Formula	Symmetry	Functional	Mass that the first step takes up as S [%]
AlPt5Fe2	P4/mmm, tetragonal	r²SCAN	2.9
Fe2CaAs2	I4/mmm, tetragonal	r²SCAN	2.7